Simulation summary

When Cl on O's site in Te2SO7 (space group Pmn21) (site 2a at 0 0.71 0.33) is calculated with HSE06 hybrid DFT (remark: The perfect crystal gains by a distortion that a defect or a carrier set off in another calculation, so it is probably unstable at 0 K, and these numbers are for the undistorted form), the transition level ε(+1/−1) measured from the VBM is 2.98 eV and the transition level ε(+1/−1) measured down from the CBM is 1.47 eV.